Computed values

At the r2SCAN level, TlPaSiO5 (C2/c, no. 15) shows a cell volume V (Z = 4) of 513.3 Å³ and a volume per atom of 16.04 Å³. According to PBEsol, Ti2NbMo3 (Cmmm, no. 65) has a unit cell volume of 188.4 Å³ and a number of formula units Z of 2. At the LDA level, LaPtNiSi (R3m) shows a volume of the unit cell (hexagonal axes) of 217.4 Å³, a number of atoms in the cell of 12 and a volume per atom of 18.12 Å³. According to SevenNet-l3i5 (machine-learned potential), LiMgAuSe2 (Pccm) has a cell volume V (10 atoms) of 229.8 Å³. According to HISS+SOC, BaMg2AgZn (I4mm, no. 107) has a unit cell volume of 271.1 Å³ and a number of atoms in the cell of 10. At the HSE06 level, MnNi2Bi3S6 (C2/m) (remark: doubtful) shows a conventional cell volume of 509.6 Å³, a number of formula units Z of 2 and a volume per atom of 21.23 Å³. At the r2SCAN level, Gd2NiRh (Fm-3m) shows a volume of the conventional unit cell (16 atoms) of 320.8 Å³. At the rSCAN level, Ga2AlAs3 (Imm2, no. 44) shows a volume of the conventional unit cell (Z = 2) of 274.1 Å³. At the r2SCAN+U level, Rb3TiF6 (P-1, no. 2) shows a unit-cell volume (Z = 1) of 188.3 Å³. According to r2SCAN+rVV10, Li2Pb3NpSe6 (C2/m) has a cell volume V of 621.4 Å³ and a number of formula units Z of 2. According to r2SCAN, C11b Zr2Pd has a conventional cell volume of 120.2 Å³ and a number of formula units Z of 2. According to r2SCAN, SnTaF6 (Fm-3m) has a volume of the unit cell (Z = 4) of 681.6 Å³. According to r2SCAN, Gd2YMg3Pd2Au (Amm2, no. 38) has a unit cell volume (18 atoms) of 399.4 Å³. According to PBEsol, YRu2Si2 (I4/mmm, no. 139) has a cell volume V of 162.6 Å³ and a number of atoms in the cell of 10. According to r2SCAN, Ta3In2Te6 (R32, no. 155) has a cell volume (hexagonal axes) of 954.1 Å³ and a number of formula units Z of 3. According to LAK, Ge5Si (P3m1, no. 156) has a volume of the conventional unit cell of 141.1 Å³ and a number of formula units Z of 1. According to PBE, Ag3Bi2SbS6 (P-3m1, no. 164) has a conventional cell volume (12 atoms) of 266.2 Å³. At the SevenNet-0 (machine-learned potential) level, Cd3Zn3S4Se2 (P3m1) shows a cell volume (12 atoms) of 291.9 Å³. According to PET-OMAD-S (machine-learned potential), MgCd3O4 (P-43m, no. 215) has a unit cell volume of 120.0 Å³, a number of formula units Z of 1 and a volume per atom of 15.00 Å³. At the PBEsol level, MoZnInF6 (P312, no. 149) shows a unit-cell volume of 151.8 Å³, a number of formula units Z of 1 and a volume per atom of 16.87 Å³. At the PBE level, Mg2GeSiO6 (Cc) shows a cell volume V (40 atoms) of 469.3 Å³. At the PBE level, ordered In0.5Ga0.5Sb (P3m1, no. 156) shows a unit-cell volume of 133.0 Å³ and a number of atoms in the cell of 4. According to r2SCAN, ZrRu2O6 (Pmn21, no. 31) has a unit cell volume (Z = 4) of 405.4 Å³. According to PBEsol, Ti7In (Fm-3m, no. 225) has a conventional cell volume of 547.6 Å³ and a number of formula units Z of 4.